Calculated properties

According to r2SCAN+U, MgMnP2O7 (#2) has a K0 of 48 GPa.
At the r2SCAN level, Nb3Al2 (#127) shows a K0 of 166 GPa.
At the r2SCAN+U level, In2CrSbO8 (#65) shows a K0 of 196 GPa.
According to r2SCAN, ilmenite NaBiO3 (R-3) has a K0 of 68 GPa.
At the r2SCAN level, Nb5Mn3 (P4/mmm) shows a K0 of 215 GPa.
At the rVV10 level, Sn3S5Te (#156) shows a K0 of 34 GPa.
At the r2SCAN level, SrPtZnAl2 (#107) shows a K0 of 75 GPa.
According to PET-OMAD-S (machine-learned potential), B6P5Sb (Cm) has a K0 of 149 GPa.
At the r2SCAN level, CuAu-ordered GaAs0.5P0.5 shows a K0 of 80 GPa.
According to PET-OMat-S (machine-learned potential), SrRhGaO6 (P312) has a K0 of 82 GPa.
At the r2SCAN level, La3NbO4Se2F2 (#62) shows a K0 of 103 GPa.
At the r2SCAN level, BiSbO2S (#4) shows a K0 of 21 GPa.
According to PBEsol, AgZnSH (#166) has a K0 of 66 GPa.
At the PET-OMat-S (machine-learned potential) level, ZrHf2CN2 (#44) shows a K0 of 239 GPa.
At the MACE-MPA-0 (machine-learned potential) level, Sc2Zn3Ge (#166) shows a K0 of 90 GPa.
According to r2SCAN, Hf3Zr2Nb3N8 (#67) has a K0 of 280 GPa.